compound; symmetry; functional; remark; result
TbSBr; Pmmn; rVV10; not the ground state; "cell volume V 176.9 Å³; number of formula units Z 2"
Cd3BeS2Se2; #156; MACE-MPA-0 (machine-learned potential); -; "cell volume V 198.8 Å³; number of formula units Z 1"
CoAl2Se4; #82; r²SCAN+rVV10; -; "cell volume V (Z = 2) 329.3 Å³; volume per atom 23.52 Å³"
YOs2P2; #139; optB88-vdW; -; cell volume V (Z = 2) 161.8 Å³